First-principles data

In5P2As3 in I-4m2 by r²SCAN => volume of the conventional unit cell 547.4 Å³, number of formula units Z 2